First-principles data

Ba2MnNbS6 [#225] by r2SCAN => largest local spin moment inside an integration sphere 3.75 μ_B
Y2AlVO6 [#14] by r2SCAN+U => largest local spin moment inside an integration sphere 1.50 μ_B, energy of the lowest competing magnetic order relative to the lowest altermagnetic order -0.6 meV per magnetic atom
Ca2MnO4 [I4/mmm] by r2SCAN+U => largest local spin moment inside an integration sphere 2.47 μ_B; vs experimental value: ordered moment 2 μB (tetragonal, for Mn, 4.2 K)
MgMnPt2 [#139] by r2SCAN => largest local spin moment inside an integration sphere 4.10 μ_B
Y2NbCo2 [#71] by r2SCAN => largest local spin moment inside an integration sphere 0.91 μ_B
MnNb2Te6 [#12] by r2SCAN+rVV10 => largest local spin moment inside an integration sphere 3.50 μ_B
TlWBr6 [#15] by r2SCAN+U+rVV10 => largest local spin moment inside an integration sphere 0.76 μ_B, energy of the lowest competing magnetic order relative to the lowest altermagnetic order -2.8 meV per magnetic atom
Rb2AuPuO6 [#139] by r2SCAN+U => largest local spin moment inside an integration sphere 1.03 μ_B
Fe(N2H4)(PO4) [#56] by r2SCAN => largest local spin moment inside an integration sphere 3.92 μ_B, avg. spin splitting (VBM − 1 eV to VBM) 0.024 eV, mean spin splitting ⟨ΔEs⟩ of the empty bands (lowest 1 eV) 0.003 eV, energy of the lowest competing magnetic order relative to the lowest altermagnetic order 2.4 meV per magnetic atom
Fe2NiAuN [#123] by r2SCAN => largest local spin moment inside an integration sphere 2.72 μ_B, energy of the lowest competing magnetic order relative to the lowest altermagnetic order -100 meV per magnetic atom
YScZn [I4mm] by r2SCAN => largest local spin moment inside an integration sphere 0.18 μ_B
Rb2TcIBr5 [I4mm] by r2SCAN+rVV10 => largest local spin moment inside an integration sphere 2.21 μ_B